DFT results

At the r2SCAN+U level, trigonal Cl6 In1 Rb1 U1 in P-31c, No. 163 shows a ΔE_f of -1.90 eV atom⁻¹.

According to r2SCAN, LaRh4Bi in F-43m has a reflectance dip wavelength of 400 nm and a reflectivity at the dip wavelength of 48 %.

At the HSE06 level, B on C's site next to O on C's site in 4H-SiC in P63mc shows a defect magnetic moment μ in the q = +1 state of 0 μ_B, a defect magnetic moment μ in the q = 0 state of 1 μ_B and a defect magnetic moment μ in the q = -1 state of 0 μ_B.

According to r2SCAN with HSE06 band edges, Va_O in rhombohedral O12 Te1 Y6 in R-3, No. 148 (18f (0.03, 0.22, 0.4), growth conditions giving the lowest defect formation energy) has a formation energy (E_F = E_g/2) of 1.72 eV.

According to Boltzmann equation in r2SCAN, rhombohedral Au1 S2 Sc1 in R-3m, No. 166 has a wave-like tunneling fraction of the lattice thermal conductivity at room temperature from the Boltzmann transport equation with r2SCAN of 1.34 %, a lattice thermal conductivity anisotropy ratio κ_max/κ_min at room temperature (BTE, r2SCAN) of 1.39, a κ_lat along the lowest-conductivity axis (T = 300 K, BTE, r²SCAN) of 6.87 W/m-K, an average phonon broadening relative to mode frequency at room temperature from the BTE with the r2SCAN functional of 1.79 % and a lattice thermal conductivity (κ_xx + κ_yy + κ_zz)/3 at room temperature (r2SCAN, BTE) of 7.77 W/m-K.

According to HSE06, Ca on Zr's site next to interstitial F in monoclinic ZrO2 in P21/c (remark: Ca_Zr–F_i(-1) can rearrange into a lower defect; the host may rearrange around Ca_Zr–F_i(-1); Ca_Zr–F_i can rearrange into a lower defect; shallow levels aren't counted) has a highest stable q of -1 e.

At the r2SCAN level, the (100) surface of Ba(OH)Br in Pnma (ending in H over Ba, from the bulk band edges) shows a surface ionization energy of 5.32 eV.

According to HSE06 + SOC, p-type conduction in vacancy-ordered double perovskite Cs2ZrCl6 has a Seebeck coefficient α for a doping density of 1e+18/cm³ at 600 K of 804 μV/K, a Seebeck coefficient α for a doping density of 1e+19/cm³ at 600 K of 606 μV/K, a Seebeck coefficient α for a doping density of 1e+20/cm³ at 600 K of 407 μV/K and a Seebeck coefficient α for a doping density of 1e+21/cm³ at 600 K of 211 μV/K.

According to r2SCAN+rVV10, triclinic C11H7Co2N3O7 in P-1, No. 2 has a stiffness coefficient c11 of 42.7 GPa, a stiffness coefficient c12 of 32.2 GPa, a stiffness coefficient c13 of 25.5 GPa, a stiffness coefficient c22 of 111 GPa, a stiffness coefficient c23 of 34.0 GPa and a stiffness coefficient c33 of 133 GPa.

At the r2SCANh level, K2NiF4-type Sr2RuO4 (remark: in its own antiferromagnetic order) shows a net spin moment of 0.00 μB/atom.

According to r2SCAN + SOC, electron carriers in monoclinic K4 Na2 O6 Te1 in P2_1/c, No. 14 has a maximum S²σ/τ at room temperature of 2.8 ×10¹⁰ W/(m K² s), a maximum S²σ/τ at 600 K of 7.6 ×10¹⁰ W/(m K² s) and a maximum S²σ/τ at 900 K of 14 ×10¹⁰ W/(m K² s).

According to r2SCAN, monoclinic As1 Ge1 P1 Zn1 in Cc, No. 9 (remark: without LO-TO splitting) has a highest optical phonon frequency at Γ of 375 1/cm.

According to LDA (VWN), Li3Ti3Ir3SnSi2 in Imm2 has a calculated E_g^dir of 1.073 eV.

According to r2SCAN+rVV10 with HSE06 band edges, a ZnO(10-10)/4H SiC(11-20) stack has a valence-band edge of ZnO above that of SiC of -1.78 eV and a conduction-band edge of ZnO above that of SiC of -2.40 eV.

According to r2SCAN, trigonal Gd1 K3 O6 Sb2 in P-3m1, No. 164 has a T_CW of -0.63 K.

According to r2SCAN, chalcopyrite InGaP2 in I-42d (remark: signs depend on the cell's orientation) has a piezoelectric coefficient d14 of -0.8 pC/N and a piezoelectric coefficient d36 of -0.9 pC/N.

At the r2SCAN+rVV10 level, rhombohedral K4 Pu3 S8 Zr1 in R-3m, No. 166 shows an average K Bader charge of 0.80 e, an average Pu Bader charge of 1.74 e, an average Zr Bader charge of 2.14 e and an average S Bader charge of -1.32 e.

At the r2SCAN level, L10 NiZn shows a density of 8.91 g/cm^3, a decomposition energy (negative if stable) of -51 meV/atom, a cohesive energy of the solid of 3.32 eV atom⁻¹ and a DOS at the Fermi level of 0.27 per eV per atom.

According to r2SCAN+rVV10, monoclinic C6H5FeO5S in C2/c, No. 15 has an average Fe Bader charge of 0.79 e, an average H Bader charge of 0.09 e, an average C Bader charge of 0.83 e, an average O Bader charge of -1.19 e and an average S Bader charge of -0.24 e.

According to PBEsol, tetragonal Be1 Mg1 O2 in I-42d, No. 122 has a VRH shear modulus G of 68.76 GPa, a Hill-averaged Young's modulus of 180.2 GPa, an elastic constant C11 of 254.9 GPa, an elastic constant C12 of 119.8 GPa and an elastic constant C13 of 141.2 GPa.

At the HSE06 level, Tl2GeBr4 in C2/m shows a calculated band gap E_g of 2.19 eV.

At the r2SCAN+rVV10 level, trigonal Au6 Cs4 S5 in P31m, No. 157 (temp. 300 K) shows a frequency ω at which the normalized cumulative κ_L reaches 50% of 18 1/cm and a frequency ω at which the normalized cumulative κ_L reaches 90% of 40 1/cm.

At the r2SCAN + SOC level, electron carriers in chalcopyrite ZnGeN2 shows a Seebeck coefficient α for a doping density of 1e+18/cm³ at 600 K of -373 μV/K, a Seebeck coefficient α for a doping density of 1e+19/cm³ at 600 K of -186 μV/K and a Seebeck coefficient α for a doping density of 1e+20/cm³ at 600 K of -59 μV/K.

According to r2SCAN, AgMn2Se4 in Fd-3m has a ΔE_f of -0.60 eV atom⁻¹.

At the r2SCAN+rVV10 level, P42/mnm MgSb2O6(001) on C2/c LaNbO4(110) shows a work of separation of 1.43 J m⁻², a minimum interfacial distance of 1.94 angstrom and an interfacial dipole energy of 2.26 eV.

According to HSE06, C_O in amorphous Sr20Ti20O60 (at.%) (average over sites) (remark: this method missed its lab check; a learned potential made the glass) has an E_t − E_V, vertical transition +2 → +1 of 4.10 eV, an E_C − E_t, vertical transition +2 → +1 of 0.71 eV, an E_t − E_V, vertical transition +1 → +2 of 1.54 eV, an E_C − E_t, vertical transition +1 → +2 of 3.27 eV, an E_t − E_V, vertical transition +1 → 0 of 4.45 eV and an E_C − E_t, vertical transition +1 → 0 of 0.39 eV.

At the rSCAN level, orthorhombic Ge1 Pt6 Si2 in Fmmm, No. 69 shows a near-Fermi-level density of states (DOS, window half-width ≈ 0.2 eV) of 0.248 states/eV per atom.

At the r2SCAN level, tetragonal La2 P2 Rh5 in P4/mmm, No. 123 shows a reflectance at 450 nm of 49 %, a reflectance at 550 nm of 54 %, a reflectance at 633 nm of 55 % and a reflectance at 650 nm of 55 %.

At the PET-OMAD-S (machine-learned potential) level, cubic Li1 Pt1 Sc1 Sn1 in F-43m, No. 216 shows a lowest zone-center optical phonon frequency (negative if imaginary) of 133.0 1/cm, a lattice thermal conductivity (κ_xx + κ_yy + κ_zz)/3 at room temperature of 4.510 W/m-K and an average κ_L at room temperature (isotopically pure) of 4.556 W/m-K.

According to r2SCAN, the (100) orthorhombic Hf3 Mg1 N4 surface in Cmmm, No. 65 (remark: on the MgHfN2 side of (100), O next to Hf, H to Hf and N) has a r²SCAN barrier height ΔE‡ for dissociating adsorbed H2O of 0.06 eV and a H2O dissociation TS energy (r2SCAN) of -0.625 eV.

According to r2SCAN, tetragonal Co1 Ni6 Zn1 in P4/mmm, No. 123 has an imaginary part of the dielectric constant due to interband transitions at 0.5 eV of 84, an imaginary part of the dielectric constant due to interband transitions at 0.75 eV of 74, an imaginary part of the dielectric constant due to interband transitions at 1 eV of 67, an imaginary part of the dielectric constant due to interband transitions at 1.25 eV of 41, an imaginary part of the dielectric constant due to interband transitions at 1.5 eV of 29 and an imaginary part of the dielectric constant due to interband transitions at 2 eV of 22.

According to r2SCAN+rVV10, monoclinic CoH6C4O6 in P2_1/c, No. 14 has a net spin moment of 0.00 μB/atom.